Computed values

Calculations on Bi2Se3 (P-3m1) (at 300 K) with r2SCAN+rVV10 yield a median speed (heat carriers along the best direction) of 1.2 km/s and a median lifetime (heat carriers along the best direction) of 22 ps. With LDA, we obtain for rock-salt TaC (Fm-3m) (+1.5% uniaxial strain along [111]) a lowest optical phonon at the zone centre (negative if imaginary) of 561.0 cm⁻¹. Calculations on a (110) slab of TiPt<sub>2</sub> (Immm) with r2SCAN yield a work function of 4.7 eV. Calculations on Au<sub>2</sub>P<sub>2</sub>Se<sub>3</sub>O (Cm) with HISS yield a calculated band gap of 0.0 eV. Calculations on a self-trapped hole in W2MoSe2S4 (P-6m2) with r2SCAN+rVV10 (remark: no self-trapped carrier was found) yield a trapping energy of 0.00 eV. With r2SCAN, we obtain for NaLi<sub>2</sub>AsO<sub>4</sub> (Pmn2<sub>1</sub>) (at 600 K) a frequency below which heat is carried (50%) of 67 cm-1 and a frequency below which heat is carried (90%) of 259 cm-1. Calculations on Cd<sub>3</sub>Mg<sub>4</sub>SSe<sub>6</sub> (Cm) with r2SCAN yield a mean distance from the Mg site to its 4 nearest neighbours of 2.559 Å. Calculations on a (11-20) film of RuAgCu2 (about 8 Å thick) with LDA (remark: doubtful) yield a work function of 4.5 eV. Calculations on Cu<sub>2</sub>MgSiSe<sub>2</sub>S<sub>2</sub> (C2) with r2SCAN with spin–orbit coupling yield a undoped conductivity over relaxation time (900 K) of 0.00024 ×10¹⁸ per Ω m s. Experiment gives CdGeP2 (I-42d) a density of 4.48 g/cm³ (chalcopyrite). Calculations on chalcopyrite CdGeP<sub>2</sub> (I-42d) with r2SCAN yield a shear modulus of 38.9 GPa, a Young's modulus of 99.4 GPa, a Poisson ratio of 0.28, a density of 4.57 g/cm³, a hydrostatic bulk modulus of 74.1 GPa and a universal anisotropy index of 0.68. With AM05, we obtain for neutral interstitial H (H<sub>i</sub>) in CuFe<sub>2</sub>S<sub>3</sub> (Pnma) (24-atom cell) a density of states within about 0.4 eV of the Fermi level of 0.688 states/eV per atom, a net spin moment of the cell of 0.016 μB and a largest spin moment on one atom of 0.047 μB. Calculations on Ba<sub>2</sub>MgPd<sub>4</sub>Ge<sub>3</sub> (P-4m2) with r2SCAN yield an electrons per atom (filled shells, Ba 5p) of 6.0, a band centre from the Fermi level (filled shells, Ba 5p) of -13.37 eV, an electrons per atom (filled shells, Pd 4d) of 9.4, a band centre from the Fermi level (filled shells, Pd 4d) of -3.27 eV, an electrons per atom (filled shells, Ge 4s) of 1.6 and a band centre from the Fermi level (filled shells, Ge 4s) of -8.51 eV. With r2SCAN, we obtain for LaPt<sub>2</sub>CuGa (I-4m2) a states at the Fermi level of 0.44 per eV per atom. Calculations on Sb vacancy in rhombohedral SbI3 (R-3) with r2SCAN+rVV10 with HSE06 band edges (remark: further charges may be stable) yield a transition level above valence band (+1/-2) of 0.52 eV, a transition level below conduction band (+1/-2) of 2.09 eV, a transition level above valence band (-2/-3) of 0.82 eV and a transition level below conduction band (-2/-3) of 1.80 eV. Calculations on ZnGa<sub>2</sub>Te<sub>4</sub> (P-42m) with r2SCAN+rVV10 yield an electron density of states mass of 0.41 m_e, an effective density of conduction states at 300 K of 6.5e+18 per cm³, a distance to the next conduction band of 0.00 eV, a hole mass of 0.53 m_e, a hole density of states mass of 2.0 m_e and an effective density of valence states at 300 K of 6.9e+19 per cm³. With r2SCAN, we obtain for LaCu3Se3 (P-31m) a nearest neighbours (Cu–Se) of 2.43 Å and a nearest neighbours (La–Se) of 3.00 Å.